[r2SCAN+rVV10] InSe3Y (R3m, rhombohedral): EFG tensor eigenvalue V_zz for Y = 1.93 ×10²¹ V/m², yttrium electric field gradient (EFG) asymmetry parameter = 0.00, EFG tensor eigenvalue V_zz for In = -4.65 ×10²¹ V/m², indium electric field gradient (EFG) asymmetry parameter = 0.00, magnitude of the In quadrupole coupling constant = 86.7 MHz, position of the highest-frequency peak in the indium NQR spectrum = 14.5 MHz
[r2SCAN] WPd6Cu5 (Cmmm): EFG tensor eigenvalue V_zz for W = 2.85 ×10²¹ V/m², tungsten electric field gradient (EFG) asymmetry parameter = 0.70
[r2SCAN+rVV10] BrF2IRa2 (P4mm, tetragonal): EFG tensor eigenvalue V_zz for I = -0.38 ×10²¹ V/m², iodine electric field gradient (EFG) asymmetry parameter = 0.00, magnitude of the I quadrupole coupling constant = 6.29 MHz, position of the highest-frequency peak in the iodine NQR spectrum = 1.89 MHz, EFG tensor eigenvalue V_zz for Br = -1.37 ×10²¹ V/m², bromine electric field gradient (EFG) asymmetry parameter = 0.00
[r2SCAN] ErInZn (P6_3/mmc, hexagonal): EFG tensor eigenvalue V_zz for Zn = 5.18 ×10²¹ V/m², zinc electric field gradient (EFG) asymmetry parameter = 0.00, magnitude of the Zn quadrupole coupling constant = 15.3 MHz, position of the highest-frequency peak in the zinc NQR spectrum = 4.58 MHz, EFG tensor eigenvalue V_zz for In = 8.32 ×10²¹ V/m², indium electric field gradient (EFG) asymmetry parameter = 0.00
[r2SCAN] Al2Ni3PdTi2 (P-4m2, tetragonal): EFG tensor eigenvalue V_zz for Ti = -0.33 ×10²¹ V/m², titanium electric field gradient (EFG) asymmetry parameter = 0.16, magnitude of the Ti quadrupole coupling constant = 1.99 MHz, position of the highest-frequency peak in the titanium NQR spectrum = 0.424 MHz, EFG tensor eigenvalue V_zz for Pd = 0.18 ×10²¹ V/m², palladium electric field gradient (EFG) asymmetry parameter = 0.00
[r2SCAN] Ca2Mg2Zn (R-3m, rhombohedral): EFG tensor eigenvalue V_zz for Ca = 0.97 ×10²¹ V/m², calcium electric field gradient (EFG) asymmetry parameter = 0.00, magnitude of the Ca quadrupole coupling constant = 0.961 MHz, position of the highest-frequency peak in the calcium NQR spectrum = 0.206 MHz, EFG tensor eigenvalue V_zz for Mg = 0.23 ×10²¹ V/m², magnesium electric field gradient (EFG) asymmetry parameter = 0.00
[r2SCAN] NbPd2Ti (Pmmm, orthorhombic): EFG tensor eigenvalue V_zz for Ti = -1.46 ×10²¹ V/m², titanium electric field gradient (EFG) asymmetry parameter = 0.51, magnitude of the Ti quadrupole coupling constant = 8.70 MHz, position of the highest-frequency peak in the titanium NQR spectrum = 1.81 MHz, EFG tensor eigenvalue V_zz for Nb = 1.62 ×10²¹ V/m², niobium electric field gradient (EFG) asymmetry parameter = 0.40
[r2SCAN] AlCa2O6Pt (P2_1/c, monoclinic): EFG tensor eigenvalue V_zz for Ca = -2.32 ×10²¹ V/m², calcium electric field gradient (EFG) asymmetry parameter = 0.59, magnitude of the Ca quadrupole coupling constant = 2.29 MHz, position of the highest-frequency peak in the calcium NQR spectrum = 0.473 MHz, EFG tensor eigenvalue V_zz for Al = -0.26 ×10²¹ V/m², aluminum electric field gradient (EFG) asymmetry parameter = 0.41
[r2SCAN] La2SnO2Se3 (Pnma): EFG tensor eigenvalue V_zz for La = 12.5 ×10²¹ V/m², lanthanum electric field gradient (EFG) asymmetry parameter = 0.05, magnitude of the La quadrupole coupling constant = 62.3 MHz, position of the highest-frequency peak in the lanthanum NQR spectrum = 13.3 MHz, EFG tensor eigenvalue V_zz for Sn = -13.0 ×10²¹ V/m², tin electric field gradient (EFG) asymmetry parameter = 0.57
[r2SCAN+rVV10] AgCl2Rb (Cmcm, orthorhombic): EFG tensor eigenvalue V_zz for Rb = 1.84 ×10²¹ V/m², rubidium electric field gradient (EFG) asymmetry parameter = 0.92, magnitude of the Rb quadrupole coupling constant = 5.93 MHz, position of the highest-frequency peak in the rubidium NQR spectrum = 3.36 MHz, EFG tensor eigenvalue V_zz for Ag = 4.94 ×10²¹ V/m², silver electric field gradient (EFG) asymmetry parameter = 0.42
[r2SCAN+U+rVV10] Cr2FeNO10 (C2/m, monoclinic): EFG tensor eigenvalue V_zz for N = -0.22 ×10²¹ V/m², nitrogen electric field gradient (EFG) asymmetry parameter = 0.82, magnitude of the N quadrupole coupling constant = 0.109 MHz, position of the highest-frequency peak in the nitrogen NQR spectrum = 0.104 MHz
[r2SCAN] K2NpO12Ta3 (R-3m, rhombohedral): EFG tensor eigenvalue V_zz for K = 0.90 ×10²¹ V/m², potassium electric field gradient (EFG) asymmetry parameter = 0.00, magnitude of the K quadrupole coupling constant = 1.31 MHz, position of the highest-frequency peak in the potassium NQR spectrum = 0.655 MHz, EFG tensor eigenvalue V_zz for Np = 0.41 ×10²¹ V/m², neptunium electric field gradient (EFG) asymmetry parameter = 0.00
[r2SCAN] NiRh4CuGa2 (P4/mmm): EFG tensor eigenvalue V_zz for Ni = 1.85 ×10²¹ V/m², nickel electric field gradient (EFG) asymmetry parameter = 0.00, magnitude of the Ni quadrupole coupling constant = 7.25 MHz, position of the highest-frequency peak in the nickel NQR spectrum = 3.63 MHz, EFG tensor eigenvalue V_zz for Rh = 1.99 ×10²¹ V/m², rhodium electric field gradient (EFG) asymmetry parameter = 0.64
[r2SCAN] Na3S6TiU2 (C2/m, monoclinic): EFG tensor eigenvalue V_zz for Ti = -3.28 ×10²¹ V/m², titanium electric field gradient (EFG) asymmetry parameter = 0.04, magnitude of the Ti quadrupole coupling constant = 19.6 MHz, position of the highest-frequency peak in the titanium NQR spectrum = 4.20 MHz
[r2SCAN] Cu2GeO3 (Imm2, orthorhombic): EFG tensor eigenvalue V_zz for Cu = 9.36 ×10²¹ V/m², copper electric field gradient (EFG) asymmetry parameter = 0.04, magnitude of the Cu quadrupole coupling constant = 49.8 MHz, position of the highest-frequency peak in the copper NQR spectrum = 24.9 MHz, EFG tensor eigenvalue V_zz for Ge = 5.15 ×10²¹ V/m², germanium electric field gradient (EFG) asymmetry parameter = 0.88
[r2SCAN+U] AsBFeNa3O7 (P2_1/m, monoclinic): EFG tensor eigenvalue V_zz for Fe = -4.52 ×10²¹ V/m², iron electric field gradient (EFG) asymmetry parameter = 0.64, EFG tensor eigenvalue V_zz for B = 2.61 ×10²¹ V/m², boron electric field gradient (EFG) asymmetry parameter = 0.33, magnitude of the B quadrupole coupling constant = 2.56 MHz, position of the highest-frequency peak in the boron NQR spectrum = 1.30 MHz